r2SCAN+rVV10 predicts that 1L-InSe on an Al(110) electrode has a work per unit area to rigidly separate the interface of 0.453 J/m^2, an interface distance d of 2.70 angstrom and a contact work function of 4.07 eV. r2SCAN+rVV10 gives 1L-HfSe<sub>2</sub> on a Cd(0001) electrode a work per unit area to rigidly separate the interface of 0.506 J/m^2, an interface distance d of 3.12 angstrom, a contact work function of 3.93 eV and a vacuum-level shift ΔE<sub>vac</sub> upon sheet adsorption of 0.945 eV.